Simulation summary

trigonal ordered WS1.5Se0.5 [P3m1, no. 156] by GFN1-xTB (tight binding) -> unit cell volume 104.6 Å³, number of atoms in the cell 6, volume per atom 17.44 Å³
Cu2ScAlO4 [C2/m] by DFT-PBEsol -> cell volume (Z = 2) 180.6 Å³
AlCdInO4 [R3m] by AM05 -> volume of the conventional unit cell (hexagonal axes, Z = 3) 261.9 Å³, volume per atom 12.47 Å³
triclinic VNbHf4Se6Te6 [P1, no. 1] by rVV10 -> volume of the unit cell (Z = 1) 497.9 Å³
tetragonal CoZr2 [I4/mcm, no. 140] by vdW-DF2 -> unit cell volume (12 atoms) 234.6 Å³, volume per atom 19.55 Å³
monoclinic Zn3SSe2 [Cc, no. 9] by DFT-HSE06 -> volume of the unit cell (24 atoms) 528.5 Å³, volume per atom 22.02 Å³
monoclinic Pb4B2O10S [P21/c, no. 14] by r²SCANh -> volume of the unit cell 997.6 Å³, number of atoms in the cell 68
orthorhombic SnCSi2O8 [Imm2, no. 44] by DFT-PBEsol -> unit cell volume 237.7 Å³, number of formula units Z 2, volume per atom 9.904 Å³
monoclinic AlSc3Se4Te2 [C2, no. 5] by DFT-HSE06 -> volume of the unit cell 526.0 Å³, number of atoms in the cell 20, volume per atom 26.30 Å³
tetragonal VWSi4 [P4/nmm, no. 129] by HSE03 -> volume of the unit cell 155.5 Å³, number of formula units Z 2
tetragonal HfLuN2 [I41/amd, no. 141] by DFT-r2SCAN -> conventional cell volume 196.2 Å³, number of atoms in the cell 16
tetragonal ZnBaSb2 [I4/mmm, no. 139] by DFT-PBEsol -> volume of the conventional unit cell (Z = 4) 462.5 Å³
triclinic Sn4Au2Co [P-1, no. 2] by DFT-r2SCAN -> unit cell volume 151.2 Å³, number of atoms in the cell 7
monoclinic C5H8BrCuF2NO2 [P21/m, no. 11] by r²SCAN+rVV10 -> unit cell volume (40 atoms) 412.4 Å³
tetragonal ScNaRbCsF6 [P42/mmc, no. 131] by DFT-PBEsol -> unit cell volume 327.8 Å³, number of formula units Z 2
monoclinic C6H14Cl4CoSb2 [P21/c, no. 14] by r²SCAN+rVV10 -> unit cell volume (108 atoms) 1372 Å³